Simulation summary

Sc3RhAu2 in P4/mmm / DFT (r2SCAN) / conventional cell volume (Z = 1) 110.6 Å³ / volume per atom 18.44 Å³
Mn2CoNiP2 in Pmn21 / DFT (PBEsol) / conventional cell volume 130.5 Å³ / number of formula units Z 2 / volume per atom 10.88 Å³